Simulation summary

| compound | symmetry | method | result |
|---|---|---|---|
| FeCr₃O₆ | R3, #146 | MACE-MPA-0 (machine-learned potential) | frequency of the lowest Γ-point optical mode (negative values denote imaginary frequencies) 137.9 cm^-1 |
| Ti3Te4 | P63/m | r²SCAN+rVV10 | max. atomic moment 0.83 Bohr magnetons; saturation magnetization 0.03 T; magnitude of the spin polarization at the Fermi level 30 %; energy gain of the FM state over the most stable alternative spin configuration -36 meV per magnetic atom |
| SnRhMgLi | F4̄3m, #216 | PBEsol with the coupling to phonons | Sommerfeld coefficient 5.17 mJ/(mol K²) |
| SiMeCl2(NMe2), 400 °C | - | PBE-D3 | E_saddle (oxide) 0.17 eV; reaction energy on oxide -0.54 eV; log₁₀ of the selectivity S for oxide -0.10; log10 of the exposure required to coat the hole, in Pa·s 3.86 |